Calculated properties

PBEsol gives Ag2SbAsSe2 [No. 31] a formation energy referenced to the Pnma phases of AgSbSe and AgAsSe of -3.789 meV/atom.